Calculated properties

CrB-type BNb, biaxial ε_∥ = +2%, (010) plane by PBEsol+DMFT => calculated energy band gap 0.0 eV [expt.: unstrained BNb (B_f, Cmcm): band gap 0 eV (a metal, no gap)]